Computed values

With DFT-r2SCAN, we obtain for orthorhombic Ti2BaCaO6 [Amm2] (remark: doubtful: two programs disagree under PBEsol) an α_V/3 (300 K) of 6.812 10⁻⁶/K and a Grüneisen coefficient at a temperature of 300 K of 0.501.